Calculated properties

Co₄GaMn₂Si (R3̄m), (101̄1) face, terminated by half a plane of Ga, with Co beneath | r2SCAN | local magnetic moment of the topmost Co atoms 1.57 Bohr magnetons | local magnetic moment of the topmost Mn atoms 3.68 Bohr magnetons